Computed values

Compound; Space group; Functional; Remark; Result
barium zincate; Pnma, orthorhombic; r2SCAN shifted to the HSE06 gap; -; "photon energy hν at the 1 per micron onset of direct absorption 4.04 eV; theoretical absorption onset energy minus bandgap 0.10 eV; photon energy hν at the 10 per micron onset of direct absorption 4.98 eV; 589 nm absorption coefficient due to k-conserving transitions 0.00 per μm; maximum theoretical PV efficiency for a 0.5-micrometer-thick absorber (direct absorption only) 0.0 %"
RbMgNpBr6; P-31c, trigonal; r2SCAN+rVV10 shifted to the HSE06 gap; -; "photon energy hν at the 1 per micron onset of direct absorption 4.79 eV; theoretical absorption onset energy minus bandgap 0.95 eV; photon energy hν at the 10 per micron onset of direct absorption 4.99 eV; 589 nm absorption coefficient due to k-conserving transitions 0.00 per μm; maximum theoretical PV efficiency for a 0.5-micrometer-thick absorber (direct absorption only) 0.0 %"
potassium hexafluoroplatinate(IV); P-3m1, trigonal; r2SCAN shifted to the HSE06 gap; -; "photon energy hν at the 1 per micron onset of direct absorption 5.11 eV; theoretical absorption onset energy minus bandgap 0.26 eV; photon energy hν at the 10 per micron onset of direct absorption 7.27 eV; 589 nm absorption coefficient due to k-conserving transitions 0.00 per μm; maximum theoretical PV efficiency for a 0.5-micrometer-thick absorber (direct absorption only) 0.0 %"
carbonyl diazide; Pnma, orthorhombic; r2SCAN+rVV10 shifted to the HSE06 gap; -; "photon energy hν at the 1 per micron onset of direct absorption 4.99 eV; theoretical absorption onset energy minus bandgap 0.05 eV; photon energy hν at the 10 per micron onset of direct absorption 5.04 eV; 589 nm absorption coefficient due to k-conserving transitions 0.00 per μm; maximum theoretical PV efficiency for a 0.5-micrometer-thick absorber (direct absorption only) 0.0 %"
Mg3FeAl12Si4O24(BO3)4; Pm, monoclinic; r2SCAN+U shifted to the HSE06 gap; -; "photon energy hν at the 1 per micron onset of direct absorption 6.28 eV; theoretical absorption onset energy minus bandgap 2.34 eV; photon energy hν at the 10 per micron onset of direct absorption 7.77 eV; 589 nm absorption coefficient due to k-conserving transitions 0.00 per μm; maximum theoretical PV efficiency for a 0.5-micrometer-thick absorber (direct absorption only) 0.0 %"
LiMg2OsH7; P63/mmc; r2SCAN shifted to the HSE06 gap; -; "photon energy hν at the 1 per micron onset of direct absorption 4.85 eV; theoretical absorption onset energy minus bandgap 0.27 eV; photon energy hν at the 10 per micron onset of direct absorption 5.09 eV; 589 nm absorption coefficient due to k-conserving transitions 0.00 per μm; maximum theoretical PV efficiency for a 0.5-micrometer-thick absorber (direct absorption only) 0.0 %"
ScO2; C2/m; r2SCAN shifted to the HSE06 gap; -; "photon energy hν at the 1 per micron onset of direct absorption 5.49 eV; theoretical absorption onset energy minus bandgap 0.18 eV; photon energy hν at the 10 per micron onset of direct absorption 6.00 eV; 589 nm absorption coefficient due to k-conserving transitions 0.00 per μm; maximum theoretical PV efficiency for a 0.5-micrometer-thick absorber (direct absorption only) 0.0 %"
C14H13N3OS; P-1, triclinic; r2SCAN+rVV10 shifted to the HSE06 gap; -; "photon energy hν at the 1 per micron onset of direct absorption 3.71 eV; theoretical absorption onset energy minus bandgap 0.28 eV; photon energy hν at the 10 per micron onset of direct absorption 4.06 eV; 589 nm absorption coefficient due to k-conserving transitions 0.00 per μm; maximum theoretical PV efficiency for a 0.5-micrometer-thick absorber (direct absorption only) 0.7 %"
ZrVO4; C2/m; r2SCAN+U shifted to the HSE06 gap; -; "photon energy hν at the 1 per micron onset of direct absorption 3.13 eV; theoretical absorption onset energy minus bandgap 0.03 eV; photon energy hν at the 10 per micron onset of direct absorption 5.15 eV; 589 nm absorption coefficient due to k-conserving transitions 0.00 per μm; maximum theoretical PV efficiency for a 0.5-micrometer-thick absorber (direct absorption only) 3.1 %"
C18H15NO2; P-1, triclinic; r2SCAN+rVV10 shifted to the HSE06 gap; -; "photon energy hν at the 1 per micron onset of direct absorption 3.93 eV; theoretical absorption onset energy minus bandgap 0.04 eV; photon energy hν at the 10 per micron onset of direct absorption 3.96 eV; 589 nm absorption coefficient due to k-conserving transitions 0.00 per μm; maximum theoretical PV efficiency for a 0.5-micrometer-thick absorber (direct absorption only) 0.1 %"
BiIn2CrO6; R3, rhombohedral; r2SCAN+U shifted to the HSE06 gap; -; "photon energy hν at the 1 per micron onset of direct absorption 3.50 eV; theoretical absorption onset energy minus bandgap 0.00 eV; photon energy hν at the 10 per micron onset of direct absorption 3.62 eV; 589 nm absorption coefficient due to k-conserving transitions 0.00 per μm; maximum theoretical PV efficiency for a 0.5-micrometer-thick absorber (direct absorption only) 1.3 %"
K2LiNbO4; C2/m, monoclinic; r2SCAN shifted to the HSE06 gap; -; "photon energy hν at the 1 per micron onset of direct absorption 6.43 eV; theoretical absorption onset energy minus bandgap 0.63 eV; photon energy hν at the 10 per micron onset of direct absorption 6.88 eV; 589 nm absorption coefficient due to k-conserving transitions 0.00 per μm; maximum theoretical PV efficiency for a 0.5-micrometer-thick absorber (direct absorption only) 0.0 %"
LaAcO2Se; I4mm, tetragonal; r2SCAN shifted to the HSE06 gap; -; "photon energy hν at the 1 per micron onset of direct absorption 3.60 eV; theoretical absorption onset energy minus bandgap 0.13 eV; photon energy hν at the 10 per micron onset of direct absorption 3.90 eV; 589 nm absorption coefficient due to k-conserving transitions 0.00 per μm; maximum theoretical PV efficiency for a 0.5-micrometer-thick absorber (direct absorption only) 0.8 %"
Na2Dy2B2TeO10; P2_1/c, monoclinic; r2SCAN shifted to the HSE06 gap; 4f levels left out; "photon energy hν at the 1 per micron onset of direct absorption 5.46 eV; theoretical absorption onset energy minus bandgap 0.45 eV; photon energy hν at the 10 per micron onset of direct absorption 5.89 eV; 589 nm absorption coefficient due to k-conserving transitions 0.00 per μm; maximum theoretical PV efficiency for a 0.5-micrometer-thick absorber (direct absorption only) 0.0 %"
Co(O2)F2; P2/c, monoclinic; r2SCAN+U+rVV10 shifted to the HSE06 gap; -; "photon energy hν at the 1 per micron onset of direct absorption 4.48 eV; photon energy hν at the 10 per micron onset of direct absorption 4.50 eV; 589 nm absorption coefficient due to k-conserving transitions 0.00 per μm; maximum theoretical PV efficiency for a 0.5-micrometer-thick absorber (direct absorption only) 0.0 %"
C11H11BrO2S; P-1, triclinic; r2SCAN+rVV10 shifted to the HSE06 gap; -; "photon energy hν at the 1 per micron onset of direct absorption 4.79 eV; theoretical absorption onset energy minus bandgap 0.04 eV; photon energy hν at the 10 per micron onset of direct absorption 4.87 eV; 589 nm absorption coefficient due to k-conserving transitions 0.00 per μm; maximum theoretical PV efficiency for a 0.5-micrometer-thick absorber (direct absorption only) 0.0 %"